DFT results

r²SCAN+rVV10 gives ZnCaKBr₅ (No. 15) a mean Bader basin volume V_Bader of K of 23.1 Å3, a mean Bader basin volume V_Bader of Ca of 13.7 Å3, a mean Bader basin volume V_Bader of Zn of 13.8 Å3 and a mean Bader basin volume V_Bader of Br of 41.9 Å3.
r2SCAN predicts that the MoVHf(001) surface (No. 74) has a specific surface energy of 2.60 J/m².
r²SCAN+rVV10 gives PdY₈Ge₃Te₄ (No. 166) an ε2^inter(0.5 eV) of 16, an ε2^inter(0.75 eV) of 11, an ε2^inter(1 eV) of 10, an ε2^inter(1.25 eV) of 9.9, an ε2^inter(1.5 eV) of 11 and an ε2^inter(2 eV) of 11.
r2SCAN predicts that SnRhNiMn (No. 119) has an unscreened Drude plasma frequency ħω_p of 6.05 eV, a lowest unscreened intraband plasma energy over electric-field directions of 5.17 eV, a lowest volume plasmon energy Ep of 14.57 eV, an absorptance averaged over the solar spectrum in the opaque limit of 44 %, a visible light transmittance of a 10 nm film of 31 % and a spectral width of the indefinite-permittivity range of 0.00 eV.